Computed values

Within r2SCAN+U+rVV10 shifted to the HSE06 gap, (NH₄)₂CrCl₅·H₂O in Pnma is found to have a direct absorption onset at α = 1 μm⁻¹ of 4.31 eV, a calculated absorption onset relative to the band gap of 0.21 eV, a direct absorption onset at α = 10 μm⁻¹ of 4.87 eV, an α at 589 nm (direct transitions only) of 0.00 per μm and an ideal solar cell efficiency η (thickness L = 0.5 μm, direct absorption) of 0.0 %.

Zr6Zn23 in Fm-3m was studied in DFT (r2SCAN), where its L* equals 80, its CIELAB a* (+ red, − green) equals -4, its b* coordinate in CIELAB colour space equals 3 and its C* value in CIELAB color space equals 5.

The Al_Zn-V_Zn complex in InGaZnO₄ (IGZO) in P2/m (an ordered alloy) was studied in hybrid DFT (HSE06), where its E_bind ((Al_Zn-V_Zn) (q = -1) formed from Al_Zn (q = +1) + V_Zn (q = -2), energy cost of separating the pair) equals 0.92 eV.

Within r2SCAN+U, Co₂GaO₇Sr₂Y in Ima2 is found to have a largest magnetic moment from the spin density integrated over an atomic sphere of 2.47 μB and an energy by which the best altermagnetic configuration is favored over the best non-altermagnetic one of -1.0 meV per magnetic atom.